crystal, symmetry, theory, result
SrMn3(P2O7)2, P21/c, HSE, maximum absolute local magnetic moment on Mn (atomic-sphere integration) 4.29 μB
Fr2VBr6, #139, HSE, maximum absolute local magnetic moment on V (atomic-sphere integration) 1.04 μB
Ra2NiNpO6, #225, HSE, maximum absolute local magnetic moment on Ni (atomic-sphere integration) 1.71 μB; maximum absolute local magnetic moment on Np (atomic-sphere integration) 1.17 μB
CuMgZnF6, #102, HSE, maximum absolute local magnetic moment on Cu (atomic-sphere integration) 0.85 μB